Simulation summary

* ZrGe2Si3N8 (Pm): PBE unit cell volume (14 atoms) 173.6 Å³, volume per atom 12.40 Å³
* Li2HgZn2SnS6 (#81): r²SCAN unit cell volume 521.8 Å³, number of formula units Z 2
* NbFeNiAs (#131): r2SCAN+rVV10 unit cell volume 107.8 Å³, number of atoms in the cell 8
* Cd6S5Se (#164): PBEsol unit cell volume (Z = 1) 242.0 Å³
* Ti15In6Bi2As (Fmmm): PET-OMAD-S (machine-learned potential) unit cell volume 1709 Å³, number of atoms in the cell 96
* inverse spinel Mg2TiO4 (#74): PBEsol unit cell volume 299.4 Å³, number of atoms in the cell 28
* COSe (#160): PET-OMAD-S+D3(BJ) (machine-learned potential) unit cell volume (hexagonal axes) 194.2 Å³, number of formula units Z 3, volume per atom 21.58 Å³
* SrAgGa2 (#63): r²SCAN unit cell volume (16 atoms) 351.7 Å³
* SbNO (#145): r²SCAN unit cell volume 151.3 Å³, number of formula units Z 3
* InAl2 (I4/mmm): r²SCAN unit cell volume (6 atoms) 116.6 Å³
* ZrMn6Al3As3 (#187): PET-OMat-S (machine-learned potential) unit cell volume (Z = 1) 184.9 Å³
* Y2Cr2C3 (C2/m): r²SCAN unit cell volume (14 atoms) 193.9 Å³, volume per atom 13.85 Å³
* La5Ge6 (#65): r²SCAN unit cell volume (Z = 2) 575.7 Å³, volume per atom 26.17 Å³
* Mn2GeO4 (Pnma): HSE06 unit cell volume (Z = 4) 341.9 Å³
* CuCdGaS3 (#8): r²SCAN unit cell volume 247.9 Å³, number of atoms in the cell 12
* CsTaS3 (#36): r2SCAN+rVV10 unit cell volume (Z = 4) 557.4 Å³
* LiAgRuBr6 (#163): r2SCAN+rVV10 unit cell volume 448.0 Å³, number of formula units Z 2
* Pb3GeSn2 (#44): SevenNet-0 (machine-learned potential) (remark: doubtful: it relaxed to a cell whose proportions differ from the given one's by over 8%) unit cell volume 455.5 Å³, number of formula units Z 2
* Li2AgBiF6 (#146): r²SCAN unit cell volume (hexagonal axes, 30 atoms) 355.0 Å³, volume per atom 11.83 Å³
* Y3Bi8InTa4O28 (#10): r2SCANh unit cell volume 631.0 Å³, number of formula units Z 1, volume per atom 14.34 Å³
* BaSr2In3Sn3H3 (#146): PET-OMAD-S (machine-learned potential) unit cell volume (hexagonal axes) 877.9 Å³, number of atoms in the cell 36
* ScCu2Si2 (#139): r²SCAN unit cell volume (10 atoms) 144.9 Å³
* Cd2HgTe3 (#119): r²SCAN unit cell volume 424.9 Å³, number of atoms in the cell 12
* LiAcNH (P4/nmm): r²SCAN unit cell volume 115.3 Å³, number of atoms in the cell 8, volume per atom 14.41 Å³
* GdMg (#123): r²SCAN unit cell volume 56.52 Å³, number of formula units Z 1
* Ti3Al (P63/mmc): EAM (force field) unit cell volume 142.4 Å³, number of atoms in the cell 8
* W3SnS7Se (#156): GFN1-xTB (tight binding) unit cell volume (Z = 1) 206.1 Å³
* Pb2SnTiO6 (#44): MACE-MPA-0 (machine-learned potential) unit cell volume (20 atoms) 272.7 Å³, volume per atom 13.63 Å³
* AgAu3C4N4S4 (#1): HSE06 unit cell volume (16 atoms) 367.5 Å³
* YAlO3 (#62): r2SCAN+D3 unit cell volume (20 atoms) 201.6 Å³
* hcp Cd (P63/mmc): PBEsol unit cell volume 41.78 Å³, number of atoms in the cell 2
* Mg6WSeO12 (#148): r²SCAN unit cell volume (hexagonal axes) 627.7 Å³, number of formula units Z 3